Calculated properties

According to DFT-r2SCAN, YB₃O₆ [P2₁] has a volume of the conventional unit cell (20 atoms) of 168.0 Å³ and a volume per atom of 8.400 Å³.
According to DFT-r2SCAN, LaNiIn4 [Pmma] has a volume of the conventional unit cell (Z = 2) of 277.6 Å³ and a volume per atom of 23.13 Å³.
At the DFT-r2SCAN level, KCuTiSe₃ [Cmc2₁] shows a volume of the conventional unit cell of 567.8 Å³ and a number of atoms in the cell of 24.
According to BLYP, Rb₃TcH₆ [Fm-3m] has a volume of the conventional unit cell of 761.3 Å³, a number of formula units Z of 4 and a volume per atom of 19.03 Å³.
According to DFT-r2SCAN, AlSn₄ [P2/c] has a volume of the conventional unit cell (Z = 2) of 261.8 Å³.
According to TPSS, Cs₂SrV₄O₁₂ [P4/mmm] has a volume of the conventional unit cell of 364.2 Å³ and a number of atoms in the cell of 19.
At the DFT-r2SCAN level, AgAl₃ [Pmmn] shows a volume of the conventional unit cell (8 atoms) of 129.4 Å³ and a volume per atom of 16.18 Å³.
At the DFT-r2SCAN level, CaNiAu₅As₃ [P2₁/c] shows a volume of the conventional unit cell of 1513 Å³ and a number of formula units Z of 8.
According to DFT-HSE06, K2CdBr2Cl2 [C2/m] has a volume of the conventional unit cell of 439.5 Å³ and a number of formula units Z of 2.
According to DFT-HSE06, AgInTeS [Cc] has a volume of the conventional unit cell of 466.4 Å³, a number of formula units Z of 4 and a volume per atom of 29.15 Å³.
At the DFT-r2SCAN level, Sn2Cd3Se3Te2 [R3m] shows a volume of the conventional unit cell (hexagonal axes) of 1042 Å³, a number of atoms in the cell of 30 and a volume per atom of 34.73 Å³.
At the r²SCAN+SOC level, Zn2Pt5Cu [I4/mmm] shows a volume of the conventional unit cell (Z = 2) of 229.5 Å³.
At the PET-OMAD-S (machine-learned potential) level, NaMg₂InSe₄ [I-42m] shows a volume of the conventional unit cell of 449.8 Å³, a number of formula units Z of 2 and a volume per atom of 28.11 Å³.
At the DFT-r2SCAN level, ZnGa2GeN4 [Pc] shows a volume of the conventional unit cell of 182.4 Å³ and a number of atoms in the cell of 16.
At the DFT-PBE level, TlAlTe2 [I-4m2] shows a volume of the conventional unit cell of 264.8 Å³ and a number of atoms in the cell of 8.
At the PET-OMAD-S (machine-learned potential) level, Zn4AsPN6 [Cm] shows a volume of the conventional unit cell (24 atoms) of 263.7 Å³.
At the DFT-PBE level, FeCoSi₄ [Cmce] shows a volume of the conventional unit cell (Z = 8) of 611.5 Å³.
At the DFT-r2SCAN level, K₂Dy₄Cu₄S₉ [C2/m] shows a volume of the conventional unit cell (38 atoms) of 802.6 Å³.
According to DFT-PBEsol, V₂B₃ [Cmcm] has a volume of the conventional unit cell (Z = 4) of 162.6 Å³.
According to r²SCAN+SOC, Sr3Al2SnGe [Imm2] has a volume of the conventional unit cell (14 atoms) of 421.9 Å³.
According to MACE-MPA-0 (machine-learned potential), HfZrSiO₆ [P3m1] has a volume of the conventional unit cell (Z = 1) of 90.88 Å³.
According to DFT-r2SCAN, BaMgSiS₄ [Ama2] has a volume of the conventional unit cell of 722.1 Å³, a number of formula units Z of 4 and a volume per atom of 25.79 Å³.
At the EAM (force field) level, W6Mo [Fmmm] shows a volume of the conventional unit cell (Z = 4) of 443.7 Å³ and a volume per atom of 15.85 Å³.
At the BEEF-vdW level, Mo₃Rh [Fm-3m] shows a volume of the conventional unit cell of 249.9 Å³, a number of atoms in the cell of 16 and a volume per atom of 15.62 Å³.
At the DFT-PBEsol level, MgPbO3 [R3c] shows a volume of the conventional unit cell (hexagonal axes, Z = 6) of 363.5 Å³.
According to DFT-r2SCAN, CaPbV₂O₆ [I4mm] has a volume of the conventional unit cell of 257.2 Å³, a number of formula units Z of 2 and a volume per atom of 12.86 Å³.
According to SevenNet-l3i5 (machine-learned potential), TiBiFe₂O₆ [R3] (remark: not the ground state) has a volume of the conventional unit cell (hexagonal axes, Z = 3) of 365.8 Å³.
According to DFT-r2SCAN, FeS₂Cl₅ [P1] has a volume of the conventional unit cell (Z = 1) of 265.5 Å³.
According to SCAN+rVV10, Sc₂ZrGaO [P4/mmm] has a volume of the conventional unit cell (Z = 1) of 82.70 Å³.
At the DFT-PBEsol level, S-MgCuAl₂ shows a volume of the conventional unit cell (16 atoms) of 259.8 Å³.
At the r²SCAN+rVV10 level, NdSb₇Te₂ [R-3m] shows a volume of the conventional unit cell (hexagonal axes, 30 atoms) of 939.0 Å³ and a volume per atom of 31.30 Å³.
According to PBE+D3(BJ), stannite Cu₂CdSnS₄ has a volume of the conventional unit cell of 338.5 Å³ and a number of formula units Z of 2.